First-principles data

r2SCAN+U run on MgCo₄F₁₀ (C2) finished: formation energy = -2.6 eV atom⁻¹
r2SCAN+rVV10 run on zuktamrurite (iron diphosphide) finished: formation energy = -0.5 eV atom⁻¹ [measured: formation enthalpy -46 kcal/mol, or -0.665 eV/atom (298 K)]
DFT-r2SCAN run on Ga₃Si₂P₃ (R3m) finished: formation energy = -0.4 eV atom⁻¹
r2SCAN+rVV10 run on KErS₂ (R-3m) finished: formation energy = -2.2 eV atom⁻¹
r2SCAN+rVV10 run on Cs2KAs (P63/mmc) finished: formation energy = -0.5 eV atom⁻¹
DFT-r2SCAN run on LuMnSb (R3m) finished: formation energy = -0.3 eV atom⁻¹
r2SCAN+rVV10 run on CsK2OI (Cmcm) finished: formation energy = -1.4 eV atom⁻¹
DFT-HSE06 run on Ba₂HfSnO₆ (P-3m1) finished: formation energy = -2.8 eV atom⁻¹
DFT-PBE run on calcium cyanamide (R-3m) (remark: doubtful: it includes the strain energy of another functional's geometry) finished: formation energy = -0.9 eV atom⁻¹ [measured: formation enthalpy -85 kcal/mol (298 K)]
DFT-r2SCAN run on CsAgO (I4/mmm) finished: formation energy = -0.9 eV atom⁻¹
vdW-DF-cx run on InCu₂Sb (P-6m2) finished: formation energy = 0.1 eV atom⁻¹
DFT-PBE run on Tl₂TeBr₆ (Fm-3m) finished: formation energy = -0.6 eV atom⁻¹